Calculated properties

## Ga4O8Si(001) slab (space group #12), 15.1 Å film
r²SCAN+D4 results
surface ionisation energy: 6.96 eV

## Li5NbO5(010) slab (space group #12)
r2SCAN results
surface ionisation energy: 5.73 eV

## P2S7(010) slab (space group #14), terminated by S over S, S, S and S, from the bulk band edges
HSE06 results
surface ionisation energy: 6.77 eV

## Sr3SiO (space group Pnma), (001) surface, ending in 2 Sr over Sr, from the bulk band edges
HSE06 results
surface ionisation energy: 1.82 eV